Simulation summary

- beta-CsBiS2 (space group P21/c): r2SCAN+rVV10 bulk elastic modulus 22 GPa
- Sc4MgPd2Zn (space group R-3m): r2SCAN bulk elastic modulus 90 GPa
- Y6NiTe2 (space group P-62m): r2SCAN+rVV10 bulk elastic modulus 64 GPa
- SrIn2As2 (space group P6_3/mmc): LAK bulk elastic modulus 48 GPa
- Ca47TiSn16O16 (space group I4/mmm): r2SCAN bulk elastic modulus 61 GPa
- BaZn3As3 (space group Pm-3n): r2SCAN bulk elastic modulus 59 GPa
- V4PbSiN2 (space group P2/m): PBEsol bulk elastic modulus 180 GPa
- Fe3Ru5Co2Ni4 (space group Amm2): PET-OMat-S (machine-learned potential) bulk elastic modulus 141 GPa
- Hf8C2N3 (space group C2/m): r2SCAN bulk elastic modulus 201 GPa
- CsYCdCl6 (space group P312): MACE-MPA-0 (machine-learned potential) bulk elastic modulus 9 GPa
- VRh6Pd (space group P4/mmm): r2SCAN bulk elastic modulus 263 GPa
- y-Y2Si2O7: r2SCAN bulk elastic modulus 126 GPa [experimental value: Y2Si2O7 (γ, P21/c): bulk modulus = 112 GPa (ceramic)]
- VMnCoNi (space group Pmmm): r2SCAN (remark: doubtful: it relaxed to a cell whose proportions differ from the given one's by over 8%) bulk elastic modulus 155 GPa
- NiCu8Zn3 (space group Pm): r2SCAN bulk elastic modulus 151 GPa
- Sc4Co3Au (space group P4/mmm): r2SCAN bulk elastic modulus 104 GPa
- SrCuBi (space group I41md): PBEsol bulk elastic modulus 48 GPa